DFT results

r2SCAN predicts that RuCdSr2O6 (C2/m) has a cell volume per atom of 13 Å^3/atom. r2SCAN predicts that HgSn2MgSe4 (Imma) (Imma atomic arrangement with 62% mixed pairs) has an enthalpy of formation of -0.6 eV per atom. PBEsol predicts that HfZr7B4N4 (Cm) has a cell volume per atom of 13 Å^3/atom. r2SCAN + SOC gives holes in Zn2MgS3 (Cmc21) a Seebeck coefficient at 900 K and a carrier concentration of 1e+18 cm⁻³ of 760 μV K⁻¹, a Seebeck coefficient at 900 K and a carrier concentration of 1e+19 cm⁻³ of 562 μV K⁻¹, a Seebeck coefficient at 900 K and a carrier concentration of 1e+20 cm⁻³ of 365 μV K⁻¹ and a Seebeck coefficient at 900 K and a carrier concentration of 1e+21 cm⁻³ of 177 μV K⁻¹. r2SCAN predicts that RuTlF5 (C2/c) has an energy above hull (E_hull) of 12 meV atom⁻¹, a cohesive energy (E_coh) of 3.85 eV per atom, a ρ of 5.83 g/cc and a formation energy E_f calculated with spin–orbit coupling (SOC) of -1.995 eV per atom. HSE06 gives Ga3Cd2LiSc6 (Immm) an enthalpy of formation of -0.5 eV per atom. r2SCAN predicts that Sn2Pt2Mg (C2/m) has a real permittivity ε′ at 633 nm of -1.5 and an Im(ε) at 633 nm of 18. r2SCAN gives GaZnBa (P-6m2) a ρ of 5.269 g/cc, an average nearest-neighbor distance of 2.892 Å, an a-axis length of 4.384 Å, a cell length c of 5.157 Å and an average distance from the Zn site to its 3 nearest neighbors of 2.531 Å.